* Cs₇Mn₂F₁₁ in I4/mmm, no. 139: r2SCAN+U volume of the conventional unit cell (Z = 2) 881.6 Å³